DFT results

DFT-PBEsol run on MoW (No. 38) finished: conventional cell volume (12 atoms) = 186.1 Å³